DFT results

formula & functional & frequency of the lowest Γ-point optical mode (negative values denote imaginary frequencies) [1/cm] & average κL at room temperature [W/m-K] & phonon thermal conductivity perpendicular to the c-axis at room temperature [W/m-K] & lattice thermal conductivity in the c direction at room temperature [W/m-K] & orientation-averaged phonon thermal conductivity at room temperature for isotopically pure material [W/m-K] \\
\hline
hexagonal InGaO₃ & DFT-r2SCAN & 86.60 & 24.07 & 24.98 & 22.26 & 24.18 \\